Simulation summary

With r²SCAN, we obtain for ScTaPt2 [Amm2] a spectral reflectance R(λ) at 450 nm of 47 %, a spectral reflectance R(λ) at 550 nm of 53 %, a spectral reflectance R(λ) at 633 nm of 54 % and a spectral reflectance R(λ) at 650 nm of 54 %.
Calculations on a N substitutional on S (N$_{\mathrm{S}}$) in Au$_3$SbS$_3$ [R3c] with r2SCAN with HSE06 band edges yield a ZPL position for electron capture by a center of charge 0 of 1.19 eV, a Franck–Condon shift for electron capture at charge 0 of 0.21 eV, an avg. phonon energy (e⁻ capture at q = 0) of 44 meV, a classical barrier for nonradiative electron capture in the 0 charge state of 1.13 eV, a peak photon energy emitted if electron capture by the 0 charge state is radiative of 0.98 eV and an emission bandwidth at 300 K for electron capture by a center of charge 0 of 0.27 eV.
Calculations on RuSnCa<sub>2</sub>O<sub>6</sub> [P2<sub>1</sub>/c] with r²SCAN yield a θ$_{CW}$ of -31 K.
With r²SCAN, we obtain for Ca$_2$PtH$_4$ [Pmmn] a C44 of 21.1 GPa, a C55 of 41.1 GPa and a C66 of 29.5 GPa.
With r2SCAN+rVV10, we obtain for Rb$_3$LaAc$_2$Se$_6$ [C2/m] an energy above the hull (EAH) of 3 meV/atom, a cohesive energy per atom of 4.64 eV atom⁻¹, a ρ$_{calc}$ of 5.21 g/cc and a DFT+SOC formation energy of -2.087 eV atom⁻¹.
Calculations on Bi$_4$O$_7$ [P$\bar{1}$] (+1% biaxial strain parallel to (001)) with GGA-PBEsol (remark: doubtful) yield a mean electronic dielectric constant ε$_∞$ of 7.157 and a directionally averaged long-wavelength refractive index of 2.675.
Calculations on C15 HfV$_2$ [Fd$\bar{3}$m] with GGA-PBE yield a magnetic moment of 0.00 μB/atom.
Calculations on the Sc–Si complex (Sc$_{\mathrm{Zr}}$–Si$_{\mathrm{Zr}}$) in baddeleyite (ZrO$_2$) with HSE06 (remark: the host may rearrange around Sc_Zr–Si_Zr(+2); the host may rearrange around Sc_Zr(+1)) yield a complex binding energy (> 0 is attractive) for (Sc$_{\mathrm{Zr}}$–Si$_{\mathrm{Zr}}$)$^{+2}$ formed from Sc$_{\mathrm{Zr}}^{+1}$ + Si$_{\mathrm{Zr}}^{+1}$ of 0.33 eV.
With r²SCAN, we obtain for BaSr$_2$Al$_5$ [P6$_3$/mmc] an ε$_2$^inter(0.5 eV) of 38, an ε$_2$^inter(0.75 eV) of 45, an ε$_2$^inter(1 eV) of 41, an ε$_2$^inter(1.25 eV) of 22, an ε$_2$^inter(1.5 eV) of 17 and an ε$_2$^inter(2 eV) of 20.
Calculations on CaAlCmO$_4$ [I4mm] with HSE06 yield a calculated E$_g$ (direct) of 4.80 eV and a calculated fundamental gap including spin–orbit effects of 4.39 eV.
With r2SCAN+rVV10, we obtain for AgAu$_2$GeS$_4$ [I222] a DOS at the Fermi level (SOC included) of 0.63 per eV per atom.
With r²SCAN, we obtain for K2NbO3F [I4mm] an electron band mass of 0.47 m₀.
With r2SCAN with HSE06 band edges, we obtain for a Cr substitutional on Zr (Cr$_{\mathrm{Zr}}$) in CaZrV$_2$O$_8$ [I$\bar{4}$m2] an emission bandwidth at 300 K for electron capture by a center of charge 0 of 0.70 eV.
Calculations on Pd$_5$AgSe [P4/mmm] with PBEsol+DMFT yield a largest screened d-shell local moment in the paramagnetic phase of 0.024 μB, a max. instantaneous d moment of 0.713 μB and a quasiparticle mass enhancement factor m*/m$_b$ of 1.065.
Calculations on Sr$_2$P$_2$S$_6$ [P2$_1$/c] with r²SCAN yield a specific heat at constant volume at 298 K of 0.500 J/g·K.
Calculations on CuIr$_3$ [Cmmm] with SevenNet-l3i5 (machine-learned potential) yield a Debye temperature from elastic wave velocities of 306.4 K.
Calculations on LiPaICl4 [C2/m, no. 12] with r2SCAN+rVV10 shifted to the HSE06 gap yield a direct optical absorption onset E$_{onset}$ at 1 μm⁻¹ of 3.01 eV, a calculated absorption onset relative to the band gap of 0.00 eV, a direct optical absorption onset E$_{onset}$ at 10 μm⁻¹ of 4.87 eV, an α$_{dir}$(589 nm) of 0.00 per μm and a photovoltaic efficiency limit of a 0.5 μm film from direct optical transitions of 2.0 %.
Calculations on interstitial O in Nb2O2(Se2O5)(SeO3)2 [Pc] (in the growth that favours it most) with r2SCAN with HSE06 band edges (remark: further charges may be stable) yield a defect formation enthalpy with the Fermi energy at midgap of 1.81 eV.
Calculations on BaSrCu2As4 [Amm2] with r²SCAN yield a spectral reflectance R(λ) at 450 nm of 34 %, a spectral reflectance R(λ) at 550 nm of 39 %, a spectral reflectance R(λ) at 633 nm of 45 % and a spectral reflectance R(λ) at 650 nm of 47 %.
Calculations on TaMnAl2 [P4/mmm] with GGA-PBEsol (remark: doubtful) yield a ⟨v$_F$⟩ of 3.499 10⁵ m/s.
With r²SCAN, we obtain for Cu$_2$AsS$_3$ [Cmc2$_1$] a centre of gravity of the occupied S 3p states with respect to the Fermi energy of -3.80 eV.
With HSE06+D3, we obtain for Ag$_2$ZnSnTe$_3$S [Cm] a magnetic moment of 0.00 μB/atom.
Calculations on Mg2TaN3 [Cmc21] with r²SCAN yield an average Bader volume of Mg of 5.3 Å^3, an average Bader volume of Ta of 11.8 Å^3 and an average Bader volume of N of 18.8 Å^3.
Calculations on the (101) Zr$_5$Te$_4$ surface [I4/m] (thickness t = 10.8 Å) with PET-OMat-S (machine-learned potential) yield an E$_{surf}$ of 1.10 J/m^2.
In the lab, Sm (R-3m) shows an ordered moment of 0.1 μB (rhombohedral, for Sm). Calculations on α-Sm [R$\bar{3}$m] with BLYP (remark: 4f moments left out) yield a site-resolved spin magnetic moment of Sm of 0.00 μB.
Calculations on Ba$_3$Mg$_2$Au$_4$Zn$_2$ [P$\bar{3}$m1] with r²SCAN yield a cell volume per atom of 28.0 Å³ per atom.
With r2SCAN+rVV10, we obtain for a cubic SrHg(100)/tetragonal Pr$_2$O$_2$Te(102) junction (remark: this method failed a lab check: work of separation) a separation work of 0.70 J/m^2.
With r²SCAN, we obtain for Gd$_3$CoAlS$_7$ [P6$_3$] a ΔE$_f$ of -1.82 eV atom⁻¹.
With r²SCAN, we obtain for Zr2CoCuGe2 [P3m1] a plasma frequency ω$_p$ of 0.95 eV, a root mean square (RMS) electron velocity on the Fermi surface of 2.25 ×10⁵ m/s, a product of resistivity and mean free path of 186 ×10⁻¹⁶ Ω m², a minimum unscreened plasma frequency of 0.60 eV, a maximum Drude plasma frequency of 1.08 eV and a ρλ product along the best axis of 166 ×10⁻¹⁶ Ω m².
Calculations on Mg$_3$(AsO$_4$)$_2$ [I$\bar{4}$] with r²SCAN yield an As–O nearest-neighbor distance of 1.67 Å and a Mg–O nearest-neighbor distance of 2.00 Å.
Calculations on RuLi<sub>4</sub>SbO<sub>6</sub> [C2] with r²SCAN yield an antiferromagnetic ordering temperature of 24 K, a T$_{MF}$ of 36 K, a θ$_{CW}$ of 28 K, a magnon band width of 35 meV, a spin-wave velocity along the fastest direction of 4.1 km/s and a lowest spin-wave speed c$_{min}$ of 1.3 km/s.
With r²SCAN, we obtain for crystalline HfAlN2 on amorphous ZrO2 (remark: a learned potential made the glass) a metal work function after separation from the dielectric of 3.438 eV and an unrelaxed interfacial separation energy per unit area of 3.931 J/m^2.